PdCa3 [#62] was studied in r2SCAN meta-GGA, where its conventional cell volume (16 atoms) equals 503.7 Å³.

Within DFT (PBEsol), Pt3Cs2S4 [#69] is found to have a conventional cell volume of 950.6 Å³, a number of formula units Z of 4 and a volume per atom of 26.41 Å³.

Within r2SCAN+rVV10, BeZn3Te4 [#11] is found to have a conventional cell volume (Z = 2) of 433.3 Å³ and a volume per atom of 27.08 Å³.

CaSrGe [#129] was studied in optPBE-vdW, where its conventional cell volume equals 190.7 Å³, its number of formula units Z equals 2 and its volume per atom equals 31.78 Å³.

Within PET-MAD-S 1.6+D3(BJ) (machine-learned potential), ZnHg3SeTe3 [#25] is found to have a conventional cell volume of 252.7 Å³, a number of atoms in the cell of 8 and a volume per atom of 31.59 Å³.

STiO4 [#65] was studied in DFT (PBEsol), where its conventional cell volume (Z = 2) equals 120.5 Å³.

Within PET-MAD-S 1.6+D3(BJ) (machine-learned potential), Zr2HfS6 [#164] is found to have a conventional cell volume (9 atoms) of 203.3 Å³ and a volume per atom of 22.59 Å³.

Within r2SCAN+rVV10, cristobalite-like GeSe2 [I-42d] is found to have a conventional cell volume of 323.5 Å³ and a number of atoms in the cell of 12.

Pb3NBi [#194] was studied in DFT-LDA, where its conventional cell volume equals 251.4 Å³, its number of atoms in the cell equals 10 and its volume per atom equals 25.14 Å³.

Within r2SCAN meta-GGA, InPd2La [#194] is found to have a conventional cell volume of 176.8 Å³, a number of formula units Z of 2 and a volume per atom of 22.10 Å³.

Within B3LYP, AlOCl (aluminium oxychloride) [#59] (remark: it relaxed far from the starting structure) is found to have a conventional cell volume of 128.5 Å³, a number of atoms in the cell of 6 and a volume per atom of 21.41 Å³.

Ni12VSb3 [#123] was studied in r2SCAN meta-GGA, where its conventional cell volume equals 194.7 Å³ and its number of formula units Z equals 1.

Within r2SCAN meta-GGA, CrScZnS4 [#74] is found to have a conventional cell volume (Z = 4) of 538.7 Å³.

1T-hafnium diselenide was studied in rev-vdW-DF2, where its conventional cell volume equals 74.52 Å³ and its number of formula units Z equals 1.

Al3Ag2 [#166] was studied in r2SCAN meta-GGA, where its conventional cell volume (hexagonal axes) equals 245.5 Å³ and its number of formula units Z equals 3.

InSbSeTe2 [#166] was studied in HSE06+D3, where its conventional cell volume (hexagonal axes) equals 903.1 Å³ and its number of atoms in the cell equals 30.

Sc8Ge3AsTe4 [R-3m] was studied in r2SCAN meta-GGA, where its conventional cell volume (hexagonal axes, 48 atoms) equals 1116 Å³.

Within r2SCAN+rVV10, CsK2At3 [P-3m1] is found to have a conventional cell volume (Z = 1) of 303.0 Å³.

PoCl2 [Fm-3m] was studied in HISS, where its conventional cell volume (12 atoms) equals 335.4 Å³.

TiHfCdO5 [#36] was studied in MACE-MPA-0 (machine-learned potential), where its conventional cell volume equals 442.8 Å³ and its number of atoms in the cell equals 32.

Within r2SCAN meta-GGA, PbGe4 [#44] is found to have a conventional cell volume of 523.0 Å³ and a number of atoms in the cell of 20.

Within rSCAN, InGaAlAs3 [P3m1] is found to have a conventional cell volume (Z = 2) of 295.7 Å³.

Mn2LiSi2Te6 [#149] was studied in r2SCAN meta-GGA, where its conventional cell volume (11 atoms) equals 299.1 Å³.

NbTa3C4 [#221] was studied in AM05, where its conventional cell volume (8 atoms) equals 87.44 Å³ and its volume per atom equals 10.93 Å³.

Within r2SCAN meta-GGA, scheelite-type rubidium pertechnetate [#88] is found to have a conventional cell volume of 448.6 Å³ and a number of atoms in the cell of 24.

Al2Ga3N5 [#119] was studied in PET-OMat-S (machine-learned potential), where its conventional cell volume equals 226.0 Å³ and its number of formula units Z equals 2.

NiNbSi [#216] was studied in DFT (PBE), where its conventional cell volume (12 atoms) equals 182.2 Å³ and its volume per atom equals 15.19 Å³.

Within PET-OMAD-S (machine-learned potential), In9Mg2La [#164] is found to have a conventional cell volume of 297.0 Å³, a number of formula units Z of 1 and a volume per atom of 24.75 Å³.

AlIn3P3As [#38] was studied in GAM, where its conventional cell volume equals 411.1 Å³ and its number of formula units Z equals 2.

In2ZnTeS3 [#10] was studied in r2SCAN+rVV10, where its conventional cell volume (14 atoms) equals 355.3 Å³.

Within vdW-DF2, SnTaSeTe3 [P3m1] is found to have a conventional cell volume (6 atoms) of 204.3 Å³.

Be2SeS [I-42d] was studied in r2SCAN meta-GGA, where its conventional cell volume equals 252.0 Å³ and its number of atoms in the cell equals 16.